Computed values

* LiGaH4 [I41]: r2SCAN position of the strongest Raman peak between 1500 and 3000 cm⁻¹ 1899 cm-1, dS/dΩ of the strongest Raman line within 1500–3000 cm⁻¹ 356.9 10⁻⁹ per cm and steradian, total Raman dS/dΩ (non-LO modes, 1500–3000 cm⁻¹) 699.2 10⁻⁹ per cm and steradian, fraction of the full spectrum's integrated Raman intensity due to the strongest line from 1500 to 3000 cm⁻¹ 27 %